[DFT (PBEsol)] orthorhombic LAO (space group Imma): cell volume V = 215.9 Å³, number of atoms in the cell = 20
[r2SCAN meta-GGA] triclinic F40 Ga7 Ru1 Sn8 (space group P-1): unit cell volume = 782.3 Å³, number of atoms in the cell = 56
[r2SCAN+rVV10] Pt2Mo-type MoNi2: unit cell volume = 71.48 Å³, number of formula units Z = 2
[HSE06 hybrid DFT] orthorhombic Al5 In3 (space group Amm2): conventional cell volume = 349.4 Å³, number of atoms in the cell = 16
[MACE-MPA-0 (machine-learned potential)] cubic O1 Y4 (space group Pm-3m): volume of the conventional unit cell = 124.2 Å³, number of atoms in the cell = 5
[r2SCAN+rVV10] tetragonal Be1 S4 Zn3 (space group I-42m): unit-cell volume = 287.8 Å³, number of atoms in the cell = 16
[r2SCAN meta-GGA] Gd2OsO7 (space group P-1): volume of the conventional unit cell = 288.8 Å³, number of atoms in the cell = 20
[r2SCAN meta-GGA] orthorhombic Cr1 Ru5 Ta6 (space group Cmmm): volume of the conventional unit cell (24 atoms) = 372.2 Å³, volume per atom = 15.51 Å³